{"formula": "Cu1 Li2 P2", "sg": "Immm, no. 71", "xc": "r2SCAN meta-GGA", "cell volume per atom [A^3/atom]": 14.6}
{"formula": "In2AlGaP2As2", "sg": "Pm", "xc": "DFT (PBEsol)", "cell volume per atom [A^3/atom]": 23.9}
{"formula": "Pt1 Ru1 Si2 Ti1", "sg": "I-4m2, no. 119", "xc": "r2SCAN meta-GGA", "cell volume per atom [A^3/atom]": 15.1}
{"formula": "Al1 Mo3", "sg": "P4/mmm, no. 123", "xc": "PET-MAD-S 1.6 (machine-learned potential)", "cell volume per atom [A^3/atom]": 15.3}